Crystal, Space group, Functional, Result
BaCdF4, P4/mmm, PET-MAD-S 1.6 (machine-learned potential), volume of the unit cell 96.85 Å³; number of atoms in the cell 6; volume per atom 16.14 Å³
CSi2, P-3m1, GFN1-xTB (tight binding), cell volume V 95.76 Å³; number of formula units Z 2
Cd4S3Se, I4/mmm, r2SCAN+SOC, unit-cell volume 335.1 Å³; number of formula units Z 2
LuYCl6, Fdd2, r²SCAN, cell volume (64 atoms) 2022 Å³; volume per atom 31.59 Å³
BaAl2Se2S2, Fddd, HSE06, cell volume V 6093 Å³; number of atoms in the cell 224
NiTi2, Fm-3m, GGA-PBEsol, unit cell volume (Z = 4) 192.1 Å³
SnTe, R3m, LDA+SOC, volume of the unit cell (hexagonal axes) 183.1 Å³; number of formula units Z 3
Cu2Zn, I4/mmm, GGA-PBEsol, unit cell volume 72.39 Å³; number of formula units Z 2